Simulation summary

Task: estimate the PET-MAD-S 1.6 (machine-learned potential) result for V4Rh [C2/m].
Answer: conventional cell volume (10 atoms) 132.7 Å³

Task: estimate the DFT (PBEsol) result for Ta4MoW [Cmmm].
Answer: volume of the unit cell 202.0 Å³ and number of formula units Z 2

Q: What does r2SCAN meta-GGA give for Mn₂Fe₂Co [R3̄m, No. 166]?
A: The unit-cell volume (hexagonal axes) is 152.0 Å³ and the number of atoms in the cell is 15.

Q: What does HSE06 hybrid DFT give for CrIrAu2 [P4/mmm]?
A: The cell volume is 63.22 Å³ and the number of atoms in the cell is 4.

Task: estimate the revPBE+D3(BJ) result for CdHgSSe [R3m, No. 160].
Answer: cell volume (hexagonal axes) 324.7 Å³ and number of formula units Z 3

Task: estimate the PET-OMat-S (machine-learned potential) result for TiPSe [Immm].
Answer: volume of the unit cell 201.9 Å³ and number of atoms in the cell 12

Task: estimate the BLYP result for zirconium monosulfide [I4₁md, No. 109].
Answer: volume of the unit cell 151.4 Å³ and number of formula units Z 4

Task: estimate the PET-OMAD-S (machine-learned potential) result for Ti₃GeO₈ [Pm, No. 6].
Answer: unit cell volume 193.7 Å³ and number of formula units Z 1

Task: estimate the r2SCAN meta-GGA result for ErNb4C5 [R-3m].
Answer: unit cell volume (hexagonal axes) 356.7 Å³ and number of atoms in the cell 30

Q: What does r2SCAN meta-GGA give for MgCu₄Al [F4̄3m, No. 216]?
A: The unit cell volume (24 atoms) is 320.2 Å³.

Q: What does DFT (PBEsol) give for CaAl2Si2-type BaMg₂As₂ [P3̄m1, No. 164]?
A: The cell volume (Z = 1) is 132.1 Å³.

Task: estimate the MACE-MPA-0+D3(BJ) (machine-learned potential) result for Hg₄Cd₄Se₄Te₃S [Imm2, No. 44].
Answer: conventional cell volume 991.8 Å³, number of formula units Z 2 and volume per atom 31.00 Å³